Task: estimate the hybrid DFT (HSE06) result for Rb2GeCl6 (Fm-3m, cubic).
Answer: calculated band gap 3.26 eV

Q: What does mBJ give for FrOsF6 (R-3m)?
A: The calculated band gap is 3.66 eV.

Q: What does hybrid DFT (HSE06) give for 2H-LiNbSe2?
A: The calculated band gap is 1.01 eV.

Q: What does r2SCAN+D3(BJ) give for a TaAsO5(100) slab (P4/n, tetragonal) (thickness t = 6.6 Å)?
A: The calculated band gap is 3.20 eV.

Q: What does hybrid DFT (HSE06) give for lanthanum tantalate (LaTaO4) (I4_1/a, tetragonal) (pressure: 15 GPa)?
A: The calculated band gap is 6.22 eV.

Task: estimate the DFT (r2SCAN) result for C3Si (Pmma, orthorhombic).
Answer: calculated band gap 0.71 eV

Task: estimate the SCAN result for K2TeBr4I2 (C2/m, monoclinic).
Answer: calculated band gap 1.99 eV

Task: estimate the r2SCAN+rVV10 result for C4H15NO12Si5 (P21).
Answer: calculated band gap 6.06 eV

Q: What does DFT-PBEsol give for NiCu3Al (I4mm, tetragonal)?
A: The calculated band gap is 0.00 eV.

Q: What does hybrid DFT (HSE06) give for CrTi5(PO4)6 (P1)?
A: The calculated band gap is 1.31 eV.

Task: estimate the hybrid DFT (HSE06) result for chalcopyrite zinc tin arsenide.
Answer: calculated band gap 0.70 eV
Measurements on ZnSnAs2 (I-42d) find a band gap of 0.73 eV (chalcopyrite, at Γ).

Q: What does hybrid DFT (HSE06) give for MoSi2O6 (C2/c, monoclinic)?
A: The calculated band gap is 1.83 eV.